DFT-LDA predicts that cubic Laves phase UAl2 (remark: doubtful) has a unit cell volume of 424.2 Å³ and a number of formula units Z of 8.

r2SCAN meta-GGA predicts that C15 SrPd2 has a unit cell volume of 485.0 Å³ and a number of atoms in the cell of 24.